Compound & Symmetry & Case & Method & Result \\
\hline
BaLaS$_{2}$ & R$\bar{3}$m & - & r2SCAN+rVV10 & wavelength of the reflectance dip 480 nm; reflectance R(λ$_{dip}$) 5 % \\
Tl$_{2}$YP$_{2}$S$_{7}$ & C2/c & - & r2SCAN + spin-orbit coupling & r2SCAN-calculated gap including spin-orbit effects 2.42 eV \\
La$_{5}$Cu$_{2}$Sb & I4/mcm & - & DFT-r2SCAN & electronic density of states at the Fermi level N(E$_{F}$) 0.96 per eV per atom \\
(10$\bar{1}$1) MgCN$_{2}$ surface & P6$_{3}$/mmc & half a plane of Mg termination above N, from the bulk band edges & DFT-HSE06 & surface ionisation energy 5.21 eV \\